Calculated properties

crystal	space group	functional	result
tetragonal La2SnO	P4/nmm, No. 129	r²SCAN+rVV10	unit cell volume (8 atoms) 210.6 Å³
cubic Nb3Co	Pm-3n, No. 223	PBEsol	unit-cell volume (Z = 2) 126.1 Å³